Simulation summary

Eu7Cl2F12 (P-6) by DFT-r2SCAN => E_form -3.9 eV per atom
Rb6Pb6Ti4Si2O21 (P-31m) by DFT-r2SCAN => E_form -2.4 eV per atom
Bi2MnCl8 (C2/m) by r2SCAN+U+rVV10 => E_form -1.3 eV per atom
Ac2MgHfSe6 (P2_1/c) by r2SCAN+rVV10 => E_form -2.0 eV per atom
RbLiOsBr6 (P312) by r2SCAN+rVV10 => E_form -0.9 eV per atom
orthorhombic cupric telluride by SCAN => E_form -0.1 eV per atom; vs lab value: formation enthalpy -6 kcal/mol (298 K)
La3Zn2Al4 (C2/m) by DFT-r2SCAN => E_form -0.5 eV per atom
Ni2Al (Pnma) by DFT-r2SCAN => E_form -0.5 eV per atom